Calculated properties

Within PBEsol+DMFT, WCo in #123 is found to have a Sommerfeld parameter γ of 3.142 mJ/(mol K²).

Within PBEsol+DMFT, TiRh2Co in C2/m is found to have a Sommerfeld parameter γ of 14.300 mJ/(mol K²).

Within PBEsol+DMFT, molybdenum monoarsenide (MoAs) in #187 (-2% uniaxial deformation along [0001]) is found to have a Sommerfeld parameter γ of 2.584 mJ/(mol K²).

Within PBEsol+DMFT, Hf2VS6 in R-3 (at 1 GPa) is found to have a Sommerfeld parameter γ of 43.425 mJ/(mol K²).

Within PBEsol+DMFT, Pt₅NiCu₄(110) surface in #123 (3.8 Å slab) is found to have a Sommerfeld parameter γ of 46.75 mJ/(mol K²).

Ta₂WMn in #225 was studied in PBEsol+DMFT, where its Sommerfeld parameter γ equals 6.128 mJ/(mol K²).

Within PBEsol+DMFT, a two-dimensional crystal of triniobium octabromide (Nb₃Br₈) in #164 (2-layer slab) is found to have a Sommerfeld parameter γ of 37.67 mJ/(mol K²).

Within PBEsol+DMFT, MnNi₃S₄ in #215 (-0.75% biaxial strain parallel to (110)) is found to have a Sommerfeld parameter γ of 9.728 mJ/(mol K²).

gamma′-TaCo₃ (+1.6% biaxial strain parallel to (111)) was studied in PBEsol+DMFT, where its Sommerfeld parameter γ equals 12.180 mJ/(mol K²).

Nb2MnFeIr2Al2 in P-4m2 (+0.75% biaxial strain in the (001) plane) was studied in PBEsol+DMFT, where its Sommerfeld parameter γ equals 36.504 mJ/(mol K²).

Within PBEsol+DMFT, iron monosilicide (FeSi) in #191 is found to have a Sommerfeld parameter γ of 29.12 mJ/(mol K²). In experiments on FeSi (cubic, P213), the Sommerfeld coefficient is 5.1 mJ/(mol K²) (linear term below 0.1 K, from defect-induced carriers).

CaCuO2 in P4/mmm was studied in PBEsol+DMFT, where its Sommerfeld parameter γ equals 3.816 mJ/(mol K²).

HfPdSb in #189 was studied in PBEsol+DMFT, where its Sommerfeld parameter γ equals 6.765 mJ/(mol K²).

The (100) surface of HfTi2Ga2 in P4/mbm (7.2 Å film) was studied in PBEsol+DMFT, where its Sommerfeld parameter γ equals 16.095 mJ/(mol K²).

Ni₅In in #65 was studied in PBEsol+DMFT, where its Sommerfeld parameter γ equals 48.540 mJ/(mol K²).

RuTiAl in #107 was studied in PBEsol+DMFT, where its Sommerfeld parameter γ equals 17.745 mJ/(mol K²).

RuNbO₄ in #113 was studied in PBEsol+DMFT, where its Sommerfeld parameter γ equals 12.756 mJ/(mol K²).

RuCu₃Ni₂ in #156 was studied in PBEsol+DMFT, where its Sommerfeld parameter γ equals 40.344 mJ/(mol K²).

HfZr₂Pd in #123 was studied in PBEsol+DMFT, where its Sommerfeld parameter γ equals 7.352 mJ/(mol K²).

V₄Cr₂N₃ in #5 was studied in PBEsol+DMFT, where its Sommerfeld parameter γ equals 26.658 mJ/(mol K²).

Within PBEsol+DMFT, Y2Co4Si3P in P4mm is found to have a Sommerfeld parameter γ of 21.86 mJ/(mol K²).

Within PBEsol+DMFT, Ti₂Al₃ in #139 is found to have a Sommerfeld parameter γ of 9.930 mJ/(mol K²).

MoCu₄Al in #65 was studied in PBEsol+DMFT, where its Sommerfeld parameter γ equals 8.598 mJ/(mol K²).

WFe3Si2 in P4/mmm (at 6 GPa) was studied in PBEsol+DMFT, where its Sommerfeld parameter γ equals 8.028 mJ/(mol K²).

Within PBEsol+DMFT, TiAg₂Al(110) surface in #123 (4.2 Å slab) is found to have a Sommerfeld parameter γ of 21.716 mJ/(mol K²).

Within PBEsol+DMFT, LaPd₄Ag in #216 is found to have a Sommerfeld parameter γ of 17.964 mJ/(mol K²).

Gd₂NiZn₃ in #25 (-0.75% uniaxial deformation along [010]) was studied in PBEsol+DMFT, where its Sommerfeld parameter γ equals 11.466 mJ/(mol K²).

A (010) film of HfCo6Zn5 (about 12 Å thick ({110} on the underlying cubic axes)) was studied in PBEsol+DMFT, where its Sommerfeld parameter γ equals 43.54 mJ/(mol K²).

Within PBEsol+DMFT, BaRh₂Sb in #166 is found to have a Sommerfeld parameter γ of 5.024 mJ/(mol K²).

Within PBEsol+DMFT, perovskite Ti₃AlN is found to have a Sommerfeld parameter γ of 12.005 mJ/(mol K²).

Within PBEsol+DMFT, Y3IrNi2 in P4/mmm is found to have a Sommerfeld parameter γ of 10.152 mJ/(mol K²).

Y3Co2In3 in P-62m was studied in PBEsol+DMFT, where its Sommerfeld parameter γ equals 20.144 mJ/(mol K²).